Simulation summary

compound	space group	theory	ε2 at 0.5 eV excluding the intraband (Drude) term	ε2 at 0.75 eV excluding the intraband (Drude) term	ε2 at 1 eV excluding the intraband (Drude) term	ε2 at 1.25 eV excluding the intraband (Drude) term	ε2 at 1.5 eV excluding the intraband (Drude) term	ε2 at 2 eV excluding the intraband (Drude) term
TiMo2Ga2	P4/mbm	r2SCAN	41	34	25	24	26	23